Crystal	Space group	System	Functional	Remark	Result
Ba-Rh-Au-Zn compound Ba2RhAuZn6	Fm-3m	-	r²SCAN	-	interband ε2 (3 eV) 13; interband ε2 (5 eV) 5.0
amorphous Co75Y20W5	-	-	r²SCAN	a learned potential made the glass	density 7.908 g/cm³; formation energy 0.069 eV/atom
TmCuB5O10	Ibam	-	r²SCAN	-	nearest neighbours (B–O) 1.34 Å; nearest neighbours (Cu–O) 1.97 Å; nearest neighbours (Tm–O) 2.22 Å
C12H14I6N2	P-1	-	r2SCAN+rVV10	-	elastic constant (C24) -1.5 GPa; elastic constant (C25) 0.0 GPa; elastic constant (C26) -0.8 GPa; elastic constant (C34) -15.1 GPa; elastic constant (C35) 0.7 GPa; elastic constant (C36) 0.3 GPa
platinum tin oxide (PtSnO4)	P2/c	-	r²SCAN	-	lattice thermal conductivity in its best direction at 300 K by the Boltzmann equation in r2SCAN 43.65 W/(m K)
GaB15As8P8	C2	(20-1) surface	r²SCAN	may be polar	surface energy 1.78 J/m2
thallium cerium yttrium sulfide (Tl4Ce3YS8)	R-3m	-	r2SCAN+rVV10	-	electron density of states mass 7.2 m_e; effective density of conduction states at 300 K 4.9e+20 per cm³; distance to the next conduction band of its spin 0.00 eV; distance to the conduction bottom of the other spin 0.26 eV; hole density of states mass 20 m_e; effective density of valence states at 300 K 2.2e+21 per cm³
sodium lutetium niobium oxide (NaLu2NbO6)	R3	R3 ordered phase, 25% dissimilar pairs	r²SCAN	-	energy relative to the R3 order with 100% unlike pairs 15.97 meV/atom
VWO4	P-1	-	r2SCAN+U	-	elastic constant (C44) 83.2 GPa; elastic constant (C55) 106 GPa; elastic constant (C66) 130 GPa; elastic constant (C14) 5.6 GPa; elastic constant (C15) -4.7 GPa; elastic constant (C16) 10.4 GPa
Ta-Sn compound Ta4Sn	C2/m	recoil-free γ-ray resonance absorption by tin-119	r²SCAN	-	isomer shift against CaSnO3 or SnO2 (Sn) 1.54 mm/s; quadrupole splitting (Sn) -1.28 mm/s; field gradient Vzz (Sn) 15.4 ×10²¹ V/m²; field gradient's asymmetry (Sn) 0.18
SrCa(CO3)2	Pmc2_1	La on the Sr site (La_Sr), at the allowed chemical potentials that minimize its formation energy	r2SCAN with HSE06 band edges	further charges may be stable	formation energy with Fermi level at valence band top (charge +1) -3.25 eV; formation energy with Fermi level at valence band top (charge 0) 2.03 eV; formation energy with Fermi level at valence band top (charge -1) 7.25 eV
Al2TeSe4	I4/m	-	r2SCAN's bands fitted to HSE06's (with spin-orbit coupling)	-	band gap of the bands used, in HSE06 with spin-orbit coupling 2.09 eV
Sc3AgS	Pnma	-	r²SCAN	-	plasma energy in r2SCAN 1.96 eV; resistivity at 300 K of a square wire 8 nm wide in r2SCAN 57.5 μΩ cm; phonon-limited resistivity at 77 K by Ziman's formula in r2SCAN 15.28 μΩ cm; Drude lifetime of the electrons at 300 K in r2SCAN 13.3 fs; rise of the phonon-limited resistivity with temperature at 300 K in r2SCAN 0.364 % per K; ratio of the highest to the lowest resistivity by direction in r2SCAN 7.97
Zr-Ir compound ZrIr2	Fd-3m	(210) face	r²SCAN	-	surface energy 2.22 J/m2
calcium yttrium sulfide (CaY2S4)	Pnma	-	r²SCAN	-	mean Bader charge (Ca) 1.55 e; mean Bader charge (Y) 2.04 e; mean Bader charge (S) -1.41 e
RhPSe	P2_13	-	PET-OMAD-S (machine-learned potential)	-	bulk modulus 151 GPa